DFT results

1. hexagonal indium aluminum oxide InAlO3 [P63/mmc], aluminum self-interstitial (Al_i): r²SCAN with HSE06 band edges (remark: further charges may be stable) unpaired electrons (charge +3) 0.00, unpaired electrons (charge +2) 1, unpaired electrons (charge +1) 0.00